Computed values

Crystal & Space group & Functional & Absorption of a small sphere in water (400 to 700 nm) [μm²/μm³] & Absorption of a small sphere in water (700 to 1350 nm) [μm²/μm³] \\
\hline
TaNb12Sb3 & Pmmm & r2SCAN meta-GGA & 11 & 3.4 \\
Fe4 Ni1 Rh5 & P4/mmm & r2SCAN meta-GGA & 9.4 & 4.2 \\
Al5 Nb1 Ru6 & Immm & r2SCAN meta-GGA & 11 & 8.8 \\
Al2 Si2 Sr1 & P6$_3$/mmc & r2SCAN meta-GGA & 5.7 & 1.8 \\
In1 Mn2 Zr2 & Cmmm & r2SCAN meta-GGA & 15 & 5.0 \\
Al4 Ni1 Tb1 & Cmcm & r2SCAN meta-GGA & 12 & 4.8 \\
Ga2 Hf1 Rh5 Y2 & P4/mbm & r2SCAN meta-GGA & 19 & 5.4 \\
Ta1 Ti2 W1 & Imma & r2SCAN meta-GGA & 14 & 5.3 \\
Y2IrPdSi4 & Amm2 & r2SCAN meta-GGA & 19 & 7.0 \\
Eu1 Mg2 Si2 & I4/mmm & r2SCAN meta-GGA & 13 & 7.5 \\
Ag4 Al2 Ba3 & C2/m & r2SCAN meta-GGA & 32 & 6.3 \\
As3 S2 Te1 Y6 & C2/m & r2SCAN meta-GGA & 8.6 & 26 \\
Cu1 Ir1 Mg3 Y3 Zn1 & P$\bar{6}$ & r2SCAN meta-GGA & 21 & 5.4 \\
Ag1 Ga2 La1 Ni1 & P4/nmm & r2SCAN meta-GGA & 24 & 5.4 \\
Ni1 Pa1 Rh2 & P4/mmm & r2SCAN meta-GGA & 6.6 & 4.8 \\